Computed values

| compound | space group | method | result |
|---|---|---|---|
| ZrSi2N4 | Pm | GFN1-xTB (tight binding) | volume of the unit cell 177.1 Å³; number of atoms in the cell 14; volume per atom 12.65 Å³ |
| Nb-Mn-Pd compound Nb2Mn3Pd | P63/mmc, #194 | PET-OMat-S (machine-learned potential) | volume of the unit cell 167.2 Å³; number of atoms in the cell 12 |
| Co-Au-Sn compound Co2AuSn | P4/mmm, #123 | PBEsol | volume of the unit cell (4 atoms) 56.13 Å³ |
| AuAs3O6 | P2/m | PBEsol | volume of the unit cell 131.1 Å³; number of atoms in the cell 10 |
| SiBr4 | P21/c | r2SCAN+D4 | volume of the unit cell (20 atoms) 681.2 Å³; volume per atom 34.06 Å³ |
| CsCoS2 | R3m | HSE06 | volume of the unit cell (hexagonal axes, 12 atoms) 248.0 Å³ |
| Sr2N | R-3m | PET-MAD-S 1.6 (machine-learned potential) | volume of the unit cell (hexagonal axes) 263.4 Å³; number of formula units Z 3; volume per atom 29.27 Å³ |
| Ba-Sn-Bi compound Ba2SnBi2 | Cmc21, #36 | HSE06 | volume of the unit cell (20 atoms) 807.6 Å³ |
| Sc6In2ON | Fm-3m, #225 | r²SCAN | volume of the unit cell 702.4 Å³; number of formula units Z 4 |
| SnGe2Te3 | Cm | PBEsol | volume of the unit cell (Z = 2) 346.8 Å³ |
| ScSCl | Pmmn, #59 | r2SCAN+rVV10 | volume of the unit cell (6 atoms) 137.9 Å³ |
| Cs2MnSnCl6 | Fm-3m | r2SCAN+U | volume of the unit cell 1220 Å³; number of atoms in the cell 40 |
| silver iridium sulfide AgIrS2 | R-3m, #166 | LC-ωPBE | volume of the unit cell (hexagonal axes, Z = 3) 225.5 Å³ |
| K2Mg(SeO4)2·6H2O | P21/c | r²SCAN | volume of the unit cell 687.6 Å³; number of atoms in the cell 62 |
| hR24-WB3 | R-3m | SG4 | volume of the unit cell (hexagonal axes) 217.5 Å³; number of formula units Z 6 |
| Pt-Rh compound Pt3Rh | Pm-3m, #221 | PET-OMat-S (machine-learned potential) | volume of the unit cell 60.85 Å³; number of formula units Z 1 |